MgTe (magnesium telluride) (Pm-3n), compare: structure
functional: PBEsol against the same structure relaxed again
PBEsol energy relative to the lower-energy structure in its trial report: 99 meV/atom